Simulation summary

tetragonal Ba2NiPtN [P4/mmm, No. 123] by r2SCAN meta-GGA => Ba 5d partial density of states at the Fermi level per eV per Ba atom 0.21, Ni 3d partial density of states at the Fermi level per eV per Ni atom 0.59, Pt 5d partial density of states at the Fermi level per eV per Pt atom 0.072, N 2p partial density of states at the Fermi level per eV per N atom 0.36
monoclinic Ag7Te5 [C2/m, No. 12] by r2SCAN+rVV10 => Ag 4d partial density of states at the Fermi level per eV per Ag atom 0.13, Te 5s partial density of states at the Fermi level per eV per Te atom 0.009, Te 5p partial density of states at the Fermi level per eV per Te atom 0.76
Hf4GaC2As [P-6m2] by r2SCAN meta-GGA => Hf 5d partial density of states at the Fermi level per eV per Hf atom 0.57, Ga 4s partial density of states at the Fermi level per eV per Ga atom 0.019, Ga 4p partial density of states at the Fermi level per eV per Ga atom 0.18, C 2p partial density of states at the Fermi level per eV per C atom 0.067, As 4s partial density of states at the Fermi level per eV per As atom 0.009, As 4p partial density of states at the Fermi level per eV per As atom 0.31
rhombohedral Sc2SeBr2 [R-3m, No. 166] by r2SCAN+rVV10 => Sc 3d partial density of states at the Fermi level per eV per Sc atom 1.05, Se 4p partial density of states at the Fermi level per eV per Se atom 0.033, Br 4p partial density of states at the Fermi level per eV per Br atom 0.041
Y2PtAl3 [R-3m] by r2SCAN meta-GGA => Y 4d partial density of states at the Fermi level per eV per Y atom 0.82, Pt 5d partial density of states at the Fermi level per eV per Pt atom 0.26, Al 3p partial density of states at the Fermi level per eV per Al atom 0.27
orthorhombic Ca2Au3 [Immm, No. 71] by r2SCAN meta-GGA => Ca 3d partial density of states at the Fermi level per eV per Ca atom 0.38, Au 5d partial density of states at the Fermi level per eV per Au atom 0.047
rhombohedral Y4Ru2Zn [R-3m, No. 166] by r2SCAN meta-GGA => Y 4d partial density of states at the Fermi level per eV per Y atom 0.63, Ru 4d partial density of states at the Fermi level per eV per Ru atom 0.37, Zn 3d partial density of states at the Fermi level per eV per Zn atom 0.007
tetragonal MnPd6Ge [P4/mmm, No. 123] by r2SCAN meta-GGA => Mn 3d partial density of states at the Fermi level per eV per Mn atom 0.18, Pd 4d partial density of states at the Fermi level per eV per Pd atom 0.68, Ge 4s partial density of states at the Fermi level per eV per Ge atom 0.12, Ge 4p partial density of states at the Fermi level per eV per Ge atom 0.22
Y2PO [Pmmn] by r2SCAN meta-GGA => Y 4d partial density of states at the Fermi level per eV per Y atom 0.51, P 3p partial density of states at the Fermi level per eV per P atom 0.047, O 2p partial density of states at the Fermi level per eV per O atom 0.017
FeRhPt3 [Cmcm] by r2SCAN meta-GGA => Fe 3d partial density of states at the Fermi level per eV per Fe atom 0.36, Rh 4d partial density of states at the Fermi level per eV per Rh atom 0.94, Pt 5d partial density of states at the Fermi level per eV per Pt atom 0.57
Zr2Ir5Ga [Pbam] by r2SCAN meta-GGA => Zr 4d partial density of states at the Fermi level per eV per Zr atom 0.13, Ir 5d partial density of states at the Fermi level per eV per Ir atom 0.66, Ga 4s partial density of states at the Fermi level per eV per Ga atom 0.018, Ga 4p partial density of states at the Fermi level per eV per Ga atom 0.11
LaRh2GaSb [P4/nmm] by r2SCAN meta-GGA => Sb 5p partial density of states at the Fermi level per eV per Sb atom 0.47